When InAlSe2 (C2/c) is calculated with HSE06+SOC, the undoped electrical conductivity normalised by relaxation time τ (third principal axis, 300 K) is 2e-05 ×10¹⁸ per Ω m s, the undoped electrical conductivity normalised by relaxation time τ (third principal axis, 600 K) is 0.013 ×10¹⁸ per Ω m s and the undoped electrical conductivity normalised by relaxation time τ (third principal axis, 900 K) is 0.14 ×10¹⁸ per Ω m s.

When LaAu₂As₂ (Cmcm) is calculated with r²SCAN, the crystal density is 10.5 g/cm^3.

When Au₄GaSnSb₂ (I4/mmm) is calculated with r²SCAN, the CIELAB lightness L* is 91, the colour parameter a* is -1, the b* coordinate in CIELAB colour space is -3 and the CIELAB chroma C* is 3.

When La₄RuSn₂ (C2/m) is calculated with r²SCAN, the K0 is 53 GPa.

We ran r2SCAN+D3(BJ)-ATM on CsGeTeS₂ (P1) (remark: doubtful: it includes the strain energy of another functional's geometry) and found that its ΔEf is -0.7 eV/atom.

When 15R-ZnS (R3m) (+1.5% biaxial strain parallel to (0001)) is calculated with LDA, the mh* (harmonic average over directions) is 0.392 m_e, the E(ε) − E(0) is 4.275 meV atom⁻¹ and the average in-plane stress (tensile positive) is 2.369 GPa. Experimentally, unstrained ZnS (phase not stated) has a hole mass of 0.59 m_e.

We ran MACE-MPA-0+D3(BJ) (machine-learned potential) on Sb substituting for Bi in SrBiNO5 (P1) (1 in 4) and found that its substitution energy E_sub is -0.4 eV.

We ran r²SCAN on Na8ZrP4 (Fd-3m) and found that its me* is 1.00 m_e.

We ran r2SCAN+U on Gd₂W₂O₇ (I4₁/a) and found that its phonon contribution to the Helmholtz free energy (T = 50 K) is 60 meV atom⁻¹, its phonon contribution to the Helmholtz free energy (T = 100 K) is 58 meV atom⁻¹, its phonon contribution to the Helmholtz free energy (T = 200 K) is 47 meV atom⁻¹, its phonon contribution to the Helmholtz free energy (T = 298 K) is 28 meV atom⁻¹, its phonon contribution to the Helmholtz free energy (T = 600 K) is -67 meV atom⁻¹ and its phonon contribution to the Helmholtz free energy (T = 1000 K) is -249 meV atom⁻¹.

When NiPd on amorphous Al2O3 is calculated with r²SCAN (remark: a learned potential made the glass), the metal work function after separation from the dielectric is 4.626 eV and the W_sep (unrelaxed) is 1.267 J m⁻².

When CaEuTe₂ (R-3m) is calculated with r2SCAN+rVV10, the electric field gradient (EFG) Vzz at calcium nuclei is 0.09 ×10²¹ V/m², the asymmetry parameter of the electric field gradient at Ca is 0.00, the Ca quadrupolar coupling magnitude is 0.089 MHz, the highest pure quadrupole resonance frequency of calcium is 0.019 MHz, the electric field gradient (EFG) Vzz at europium nuclei is -0.39 ×10²¹ V/m² and the asymmetry parameter of the electric field gradient at Eu is 0.00.

When CoRuS₄ (P2₁/c) is calculated with r²SCAN, the stiffness coefficient c11 is 334 GPa, the stiffness coefficient c12 is 45.0 GPa, the stiffness coefficient c13 is 45.3 GPa, the stiffness coefficient c22 is 310 GPa, the stiffness coefficient c23 is 72.4 GPa and the stiffness coefficient c33 is 301 GPa.

We ran r²SCAN on Sc₂AgGa₂ (P4/mbm) and found that its shear elastic modulus is 55.5 GPa, its tensile modulus is 138 GPa, its ν is 0.24, its crystal density is 5.94 g/cm^3, its K is 89.9 GPa and its elastic anisotropy (universal index) is 0.57.

When TaNb₂WMo₄ (P2/m) is calculated with PET-OMat-S (machine-learned potential), the K0 is 229 GPa.

When Ni₂Rh₄Cu₃ (C2/m) is calculated with r²SCAN, the nearest-neighbour bond length d(Ni–Rh) is 2.50 Å, the nearest-neighbour bond length d(Ni–Cu) is 2.56 Å and the nearest-neighbour bond length d(Rh–Cu) is 2.56 Å.

When Ga₂SeS₃ (P1) is calculated with r²SCAN, the average distance between S and its 2 nearest neighbours is 2.281 Å.